DFT results

| Compound | Symmetry | Method | Remark | Bulk over shear modulus | Longitudinal sound speed [km/s] | Transverse sound speed [km/s] | Mean sound speed [km/s] | Debye temperature [K] | Minimum lattice thermal conductivity [W/(m K)] |
|---|---|---|---|---|---|---|---|---|---|
| Ca₂LaNi₂Pt₇ | #166 | r²SCAN | metallic, and in good metals electrons carry most of the heat | 2.42 | 4.31 | 2.22 | 2.49 | 284 | 0.72 |
| LaCu₂Si | #166 | r²SCAN | metallic, and in good metals electrons carry most of the heat | 2.24 | 4.77 | 2.53 | 2.82 | 318 | 0.78 |
| Sr₂Ag₅Zn₅ | #47 | r²SCAN | metallic, and in good metals electrons carry most of the heat | 2.52 | 3.79 | 1.93 | 2.16 | 238 | 0.58 |
| Ca2LaAu6 | P6/mmm | r²SCAN | metallic, and in good metals electrons carry most of the heat | 4.94 | 2.86 | 1.14 | 1.29 | 135 | 0.35 |
| C₆H₆CuN₂O₄ | #15 | r2SCAN+rVV10 | - | 2.31 | 4.84 | 2.53 | 2.84 | 399 | 1.2 |
| CaFe₂SiC | #63 | r²SCAN | metallic, and in good metals electrons carry most of the heat | 1.73 | 6.58 | 3.76 | 4.18 | 522 | 1.4 |
| LaAg₄Au | #216 | r²SCAN | metallic, and in good metals electrons carry most of the heat | 4.08 | 3.43 | 1.48 | 1.67 | 182 | 0.48 |
| Dy₄PdGa₁₂ | #229 | r²SCAN | metallic, and in good metals electrons carry most of the heat | 1.46 | 4.47 | 2.67 | 2.96 | 333 | 0.78 |
| YIrAl | #62 | r²SCAN | metallic, and in good metals electrons carry most of the heat | 3.18 | 4.54 | 2.13 | 2.40 | 268 | 0.69 |
| MnCu₅Ge₂ | #123 | r²SCAN | metallic, and in good metals electrons carry most of the heat | 2.97 | 4.67 | 2.25 | 2.53 | 322 | 0.93 |
| K3Cu8Te2S4 | C2/m | r²SCAN | metallic, and in good metals electrons carry most of the heat | 2.09 | 3.75 | 2.03 | 2.26 | 249 | 0.59 |
| C₁₂H₈CoN₂O₆ | #15 | r2SCAN+rVV10 | - | 2.37 | 4.48 | 2.33 | 2.61 | 363 | 1.1 |
| Nb₈Au | #139 | r²SCAN | metallic, and in good metals electrons carry most of the heat | 3.73 | 5.06 | 2.25 | 2.54 | 289 | 0.78 |
| Ag₆InSb | #123 | r²SCAN | metallic, and in good metals electrons carry most of the heat | 3.57 | 3.57 | 1.61 | 1.81 | 203 | 0.53 |
| Ag₂HgSnSe₃S | #8 | r2SCAN+rVV10 | - | 3.64 | 2.99 | 1.34 | 1.51 | 151 | 0.35 |
| ErPdZn | #189 | r²SCAN | metallic, and in good metals electrons carry most of the heat | 3.92 | 3.70 | 1.61 | 1.82 | 203 | 0.54 |